Na5TlF6 [C2/m] was studied in HSE06 hybrid DFT, where its calculated least direct gap equals 5.59 eV, its calculated band gap with spin-orbit coupling equals 5.23 eV and its calculated least direct gap with spin-orbit coupling equals 5.39 eV.

DyCo5P3 [Pnma] was studied in r2SCAN meta-GGA, where its formation energy equals -0.79 eV per atom.

Within r²SCAN+rVV10 shifted to the HSE06 gap, C8H18N4O3 [C2/c] is found to have an onset of direct absorption at 1 per μm of 6.57 eV, a calculated onset above band gap of 0.30 eV, an onset of direct absorption at 10 per μm of 7.15 eV, a direct absorption at 589 nm of 0.00 per μm and an efficiency of an ideal solar cell 0.5 μm thick by direct absorption of 0.0 %.

Within r2SCAN meta-GGA, Nb3Mo2Ru [P4/mmm] is found to have a formation energy of -0.22 eV per atom.